Formula & Symmetry & Functional & Result \\
\hline
ZnMgY & Pnma & r²SCAN & E above hull 11 meV atom⁻¹; E_coh 2.74 eV/atom; Fermi-level density of states 0.47 per eV per atom; γ_bare 3.33 mJ/(mol K²); calculated density 4.45 g cm⁻³ \\
BiAu2BaSb & P21/m & r2SCAN+rVV10 & E above hull 48 meV atom⁻¹; E_coh 3.64 eV/atom; Fermi-level density of states 0.34 per eV per atom; γ_bare 4.00 mJ/(mol K²); calculated density 10.46 g cm⁻³; formation energy with SOC -0.586 eV/atom \\
Ni6NbTa & Cmmm & PBEsol & average linear CTE at 300 K 8.690 10⁻⁶/K; average Grüneisen parameter at 300 K 1.907; isobaric heat capacity at 300 K 190.48 J/(mol K); entropy at 298.15 K 232.96 J/(mol K) \\
YCaSi4 & I-4m2 & r²SCAN & E above hull 43 meV atom⁻¹; E_coh 4.64 eV/atom; Fermi-level density of states 0.32 per eV per atom; γ_bare 4.50 mJ/(mol K²); calculated density 3.34 g cm⁻³ \\